According to r2SCAN+rVV10, Cs2MnSnTe4 (Fddd) has a shear modulus of elasticity of 6.0 GPa, a Young's modulus of elasticity of 15.6 GPa, a Poisson coefficient of 0.31, a mass density of 4.81 g/cc, a bulk modulus of elasticity of 13.2 GPa and a universal anisotropy index A^U of 0.92. According to DFT-r2SCAN, a neutral vacant F site (Va(F)) (next to 1 Cs and 5 Rb) in CsF5Rb4 (C2/m, no. 12) (30-atom supercell) has a net spin magnetic moment per cell of 1 Bohr magnetons and a largest atomic spin magnetic moment of 0.026 Bohr magnetons.